According to r²SCAN, YZr$_{4}$O$_{9}$ (P1, no. 1) has an elastic constant (C44) of 96.1 GPa, an elastic constant (C55) of 65.3 GPa, an elastic constant (C66) of 57.8 GPa, an elastic constant (C14) of 4.1 GPa, an elastic constant (C15) of 26.6 GPa and an elastic constant (C16) of -1.3 GPa.

According to r²SCAN, Rb$_{5}$LaMo$_{4}$O$_{16}$ (P2/m, no. 10) has a mean Bader charge (Rb) of 0.89 e, a mean Bader charge (La) of 2.27 e, a mean Bader charge (Mo) of 2.69 e and a mean Bader charge (O) of -1.09 e.

At the the learned potential PET-MAD, at its own relaxed structure and not DFT's level, RhZn$_{3}$ (Pmmn, no. 59) shows a volume in a learned potential, at its own relaxed structure of 13.47 Å³ per atom, a formation energy in a learned potential, at its own relaxed structures of -0.388 eV per atom and an energy above rivals in a learned potential, at its own relaxed structures of 13 meV per atom.

According to r²SCAN, BaAl$_{2}$Ge$_{2}$ (I4/mmm, no. 139) has a mean interband ε2 from 800 to 2500 nm of 9.4.

At the r²SCAN level, Li7N2Br (Cmmm) shows a quadrupole coupling size (Br) of 38.8 MHz and a highest NQR line (Br) of 19.5 MHz.

According to r²SCAN, HfAu$_{4}$Zn$_{3}$ (P4/mmm, no. 123) has a field gradient's asymmetry (Hf) of 0.00.

At the r²SCAN level, AgZrF$_{6}$ (P$\bar{1}$, no. 2) (remark: without LO-TO splitting) shows a highest zone-center phonon frequency of 610 cm-1.

At the r2SCAN+rVV10 level, Cs(OF$_{2}$)(PF$_{6}$) (P$\bar{1}$, no. 2) shows a shear modulus of 5 GPa and a Young's modulus of 13 GPa.

According to r²SCAN, LaAu3In (Cmcm) has a width of hyperbolic range of 0.00 eV and a mean interband ε2 from 800 to 2500 nm of 42.

According to r²SCAN, Pd$_{4}$Au$_{4}$Bi (I4/mmm, no. 139) has a volume of 17 Å³/atom.

According to r²SCAN, MgAlO(PO$_{4}$) (P2$_{1}$/c, no. 14) (T/K = 600) has a cubic forces at classical thermal displacements percent of harmonic of 18, a four phonon percent of heat carrying phonons scattering of 15 and a tunnelling percent of conductivity of 16.

At the r²SCAN level, strontium hexaboride(110) surface (Pm$\bar{3}$m, no. 221) (half a layer of SrB$_{2}$ termination above 2 B) shows a surface energy of 2.4 J/m2.

According to r²SCAN, V6IrSi (Pm-3) has a net magnetic moment of 0.0 μB/atom.

According to r2SCAN+U, Cu$_{2}$CrO$_{4}$ (I4$_{1}$/amd, no. 141) has an energy above hull of 97 meV/atom and a density of 5.45 g/cm³.

At the r²SCAN level, silver indium tungstate (C2/c, no. 15) shows a shear modulus of 42.3 GPa, a Young's modulus of 115 GPa, a Poisson ratio of 0.35, a density of 7.96 g/cm³, a hydrostatic bulk modulus of 128 GPa and a universal anisotropy index of 1.3.

According to GFN1-xTB (tight binding), Ga$_{3}$PAs$_{2}$ (C2/m, no. 12) (C2/m configuration, 50% heteroatomic pairs) (remark: doubtful) has an energy relative to the C2/m order with 56% unlike pairs of -0.150 meV/atom.

At the HSE06 level, Al on P's site in Sr3Al2P4 (C2/c) (site 8f at 0.12 0.32 0.02) shows a transition level above valence band (+1/0) of 0.63 eV, a transition level below conduction band (+1/0) of 1.35 eV, a transition level above valence band (0/-1) of 1.04 eV, a transition level below conduction band (0/-1) of 0.94 eV, a transition level above valence band (-1/-2) of 1.72 eV and a transition level below conduction band (-1/-2) of 0.26 eV.

At the r2SCAN+rVV10 level, (NH$_{4}$)$_{4}$(UO$_{2}$)$_{2}$(C$_{2}$O$_{4}$)$_{3}$(SCN)$_{2}$·2H$_{2}$O (P$\bar{1}$, no. 2) shows a computed band gap of 1.9 eV.

At the HSE06 level, AgRhO$_{3}$ (R$\bar{3}$, no. 148) shows a computed band gap of 0.3 eV.

According to r2SCAN+rVV10 shifted to the HSE06 gap, Cs₂Pt₃USe₆ (Fmmm, No. 69) has a refractive index at 589 nm (along a) of 2.93, a refractive index at 589 nm (along b) of 2.62 and a refractive index at 589 nm (along c) of 2.89.

According to r2SCAN+U, Mg2MnF6 (P-31m) (at 300 K) has a median free path (heat carriers) of 21 nm, a median speed (heat carriers) of 3.0 km/s and a median lifetime (heat carriers) of 6.1 ps.

At the r²SCAN level, MgAu$_{5}$Ge (P4/mmm, no. 123) shows a volume of 18 Å³/atom.

At the HSE06 level, the Ca$_\text{La}$-N$_\text{O}$ complex in rhombohedral lanthanum aluminate shows a net spin moment (charge +4) of 0 μB, a net spin moment (charge +3) of 1 μB, a net spin moment (charge +2) of 0 μB, a net spin moment (charge -1) of 1 μB and a net spin moment (charge -2) of 0 μB.

According to r2SCAN+U, NaLiNpO$_{4}$ (Imma, no. 74) has an energy above hull of 43 meV/atom and a density of 5.86 g/cm³.

According to r2SCAN with HSE06 band edges, the La$_\text{Sr}$ defect in SrAgP (P6$_{3}$/mmc, no. 194) (at the defect's most favorable μ limit) has a formation energy with Fermi level at valence band top (charge +1) of 0.55 eV.

At the PET-MAD-S 1.6 (machine-learned potential) level, TiIn4N5 (I-4m2) shows a bulk modulus of 145 GPa.

At the MACE-MPA-0 (machine-learned potential) level, ZrCuAg (P4/nmm, no. 129) (remark: doubtful: it relaxed to a cell whose proportions differ from the given one's by over 8%) shows a volume of 18 Å³/atom.

At the r²SCAN level, Hf4AuC2S (P-6m2) shows a hydrostatic bulk modulus of 174 GPa.

According to r2SCAN+rVV10, hexagonal nickel arsenide (10$\bar{1}$1) on an orthorhombic LaAsTe(101) substrate (remark: this method failed a lab check: work of separation) has a work of separation of 0.691 J/m².

At the AM05 level, Pt$_{3}$GeSi$_{2}$ (C222, no. 21) (remark: doubtful) shows a formation energy of -0.4 eV/atom.

According to r2SCAN+rVV10 with HSE06 band edges, Fd-3m Ge(110) on P-4m2 Ga2AsP(100) [zincblende (110)], fit 3 (remark: this method missed its lab check) has a valence offset (film less substrate) of 0.80 eV and a conduction offset (film less substrate) of -0.29 eV.

At the r²SCAN level, Mg2RuPt9 (P4/mmm) shows a states at the Fermi level of 0.71 per eV per atom.